Calculated properties

[an optimally tuned hybrid (PBE-based)] SrY2S4 in Pnma: tuned short-range exact-exchange admixture = 33.5 %, spatial spread of the Wannier orbital on which the hybrid functional is tuned = 2.34 Å²